Formula & Space group & Method & Result \\
\hline
NbRb$_{3}$Se$_{4}$ & I-42m, tetragonal & MACE-MPA-0+D3(BJ) (machine-learned potential) & unit cell volume (Z = 2) 684.0 Å³ \\
Ni$_{2}$PtFe$_{3}$ & C2/m, monoclinic & EAM (force field) & unit cell volume 138.5 Å³; number of formula units Z 2 \\
AlGaCu$_{2}$S$_{4}$ & C2, monoclinic & r2SCAN meta-GGA & volume of the unit cell 295.3 Å³; number of atoms in the cell 16 \\
D022 Ni$_{3}$Mo & - & DFT (PBEsol) & volume of the conventional unit cell (8 atoms) 91.55 Å³ \\
TiSi2-type Al$_{2}$Ru & - & DFT (PBEsol) & unit-cell volume (24 atoms) 330.1 Å³; volume per atom 13.76 Å³ \\
La2BiO2 & I4/mmm & SevenNet-l3i5 (machine-learned potential) & unit-cell volume 239.0 Å³; number of formula units Z 2; volume per atom 23.90 Å³ \\
Tl2CaGeTe4 & I-42m & r2SCAN+rVV10 & volume of the conventional unit cell (16 atoms) 521.6 Å³ \\
AuLaSe$_{2}$ & Pnnm, orthorhombic & BEEF-vdW & unit cell volume (Z = 2) 236.6 Å³ \\
HfTi3P2 & I4mm & r2SCAN meta-GGA & conventional cell volume 184.7 Å³; number of formula units Z 2; volume per atom 15.39 Å³ \\
RbCs$_{3}$N$_{6}$I$_{2}$ & P4, tetragonal & DFT (PBEsol) & volume of the unit cell 340.0 Å³; number of atoms in the cell 12 \\
BiLiO$_{2}$ & P1, triclinic & r2SCAN meta-GGA & cell volume 238.4 Å³; number of formula units Z 4 \\
NaSrPbLaTi4O12 & P-42m & DFT (PBE) & unit cell volume 242.0 Å³; number of formula units Z 1; volume per atom 12.10 Å³ \\
Zn$_{4}$SeS$_{3}$ & P-43m, cubic & DFT (PBEsol) & cell volume V 159.9 Å³; number of formula units Z 1 \\
monoclinic AlGaO$_{3}$ & C2/m, monoclinic & PET-OMAD-S (machine-learned potential) & cell volume (20 atoms) 201.8 Å³ \\
Lu$_{4}$GeC$_{2}$ & R-3m, rhombohedral & r2SCAN+D4 & unit-cell volume (hexagonal axes, 21 atoms) 407.6 Å³ \\
spinel ZnIn$_{2}$O$_{4}$ & Fd-3m, cubic & MACE-MPA-0 (machine-learned potential) & unit cell volume (Z = 8) 740.2 Å³ \\
full-Heusler SnNi$_{2}$Mn & - & MACE-MPA-0 (machine-learned potential) & unit cell volume 223.3 Å³; number of formula units Z 4 \\
K4BeN2 & R-3m & r2SCAN+rVV10 & cell volume (hexagonal axes) 436.2 Å³; number of atoms in the cell 21 \\
Hg$_{3}$MgS$_{2}$Te$_{2}$ & R3m, rhombohedral & vdW-DF2 & unit cell volume (hexagonal axes) 815.0 Å³; number of formula units Z 3 \\
ordered Ge$_{0.4}$Si$_{0.6}$ & C2/m, monoclinic & DFT (PBE) & volume of the unit cell 434.9 Å³; number of atoms in the cell 20 \\
Zr$_{3}$SSe$_{5}$ & P3m1, trigonal & r2SCAN+D3(BJ) & volume of the conventional unit cell (9 atoms) 225.4 Å³; volume per atom 25.05 Å³ \\
V6AlZn & Pm-3 & DFT (PBEsol) & volume of the unit cell 105.5 Å³; number of formula units Z 1 \\
B2 RuTi & Pm-3m, cubic & RPBE & conventional cell volume (2 atoms) 29.79 Å³ \\
full-Heusler SnRu$_{2}$Zr & - & DFT-LDA & unit cell volume 255.0 Å³; number of formula units Z 4 \\